Computed values

VSbSe3 (space group #62); r2SCAN+rVV10; unit cell volume 475.4 Å³; number of formula units Z 4
Sr2Ca6SiGe3 (space group Pm); HSE06; unit cell volume 354.2 Å³; number of formula units Z 1
Sc3As2Se (space group #71); HSE06; unit cell volume (12 atoms) 243.7 Å³; volume per atom 20.31 Å³
filled skutterudite Ru4PrP12; r2SCAN; unit cell volume (Z = 2) 527.3 Å³; volume per atom 15.51 Å³
TiSiO4 (space group F-43m); PBE; unit cell volume 502.3 Å³; number of atoms in the cell 24; volume per atom 20.93 Å³
CaBrCl (space group Pmn21); r2SCAN+rVV10; unit cell volume 163.2 Å³; number of formula units Z 2
orthorhombic silver sulfate (space group #70); BLYP; unit cell volume (56 atoms) 922.3 Å³
Heusler InCu2Y; r2SCAN; unit cell volume 287.0 Å³; number of formula units Z 4
TiLi4S3O (space group #36); PBE; unit cell volume 606.1 Å³; number of atoms in the cell 36
Al3CuRu (space group #107); PBEsol; unit cell volume (10 atoms) 135.8 Å³; volume per atom 13.58 Å³
BiAsO3 (space group #14); optB86b-vdW; unit cell volume (20 atoms) 301.2 Å³
Zn2Ni2Sr (space group #69); HSEsol; unit cell volume (Z = 4) 340.9 Å³
PbSiCSn (space group #160); rev-vdW-DF2; unit cell volume (hexagonal axes) 248.8 Å³; number of formula units Z 3
PbBa3O5 (space group #123); r2SCANh; unit cell volume 168.2 Å³; number of atoms in the cell 9
GaInAsSb (space group #25); PBEsol; unit cell volume 113.6 Å³; number of formula units Z 1; volume per atom 28.39 Å³
OsAs6O12 (space group R-3); rev-vdW-DF2; unit cell volume (hexagonal axes) 799.1 Å³; number of formula units Z 3; volume per atom 14.02 Å³